DFT results

With r²SCAN with HSE06 band edges, we obtain for a carbon-on-oxygen substitution (C_O) in CdCsP3O9 (Pnma) (site 4c at 0.29 0.25 0.32) a number of unpaired electrons per defect of charge +2 of 0.00, a number of unpaired electrons per defect of charge 0 of 0.00, a number of unpaired electrons per defect of charge -1 of 1 and a number of unpaired electrons per defect of charge -2 of 0.00. With r²SCAN with HSE06 band edges, we obtain for a cobalt-on-palladium substitution (Co_Pd) in PdCaP2O7 (Imma) (remark: further charges may be stable) a number of unpaired electrons per defect of charge 0 of 3. Calculations on a fluorine-on-sulfur substitution (F_S) in In2Se2S (I41md) with r²SCAN+rVV10 with HSE06 band edges yield a number of unpaired electrons per defect of charge +1 of 0.00, a number of unpaired electrons per defect of charge 0 of 1 and a number of unpaired electrons per defect of charge -1 of 0.00. With r²SCAN with HSE06 band edges, we obtain for a nitrogen-on-oxygen substitution (N_O) in B-type yttrium sesquioxide (site 2a at 0 0 0) (remark: further charges may be stable) a number of unpaired electrons per defect of charge +3 of 0.00, a number of unpaired electrons per defect of charge 0 of 1 and a number of unpaired electrons per defect of charge -1 of 0.00.